- BC8 Si: GGA-PBEsol volume of the conventional unit cell 287.4 Å³, number of atoms in the cell 16
- ScCoC2 [Amm2]: GGA-PBEsol unit cell volume 81.58 Å³, number of atoms in the cell 8, volume per atom 10.20 Å³